According to DFT (r2SCAN), Sc3Co2Ge3 (Cmcm) has a volume-normalised absorption cross-section of a small spherical particle in water over 400–700 nm of 14 μm²/μm³ and a volume-normalised absorption cross-section of a small spherical particle in water over 700–1350 nm of 4.7 μm²/μm³.
At the r2SCAN with HSE06 band edges level, a magnesium monovacancy (V_Mg) in MgTi2O2(PO4)2 (P21/c) shows a number of unpaired electrons per defect of charge +4 of 0.00, a number of unpaired electrons per defect of charge +2 of 2, a number of unpaired electrons per defect of charge +1 of 1, a number of unpaired electrons per defect of charge 0 of 0.00, a number of unpaired electrons per defect of charge -1 of 1 and a number of unpaired electrons per defect of charge -2 of 0.00.